DFT results

r²SCAN+rVV10 run on Bi4Se5S [C2/m] finished: magnetic moment = 0.00 μB per formula unit
BEEF-vdW run on Ru3Cu2Co7 [P3m1] (remark: another spin order may be lower) finished: magnetic moment = 9.98 μB per formula unit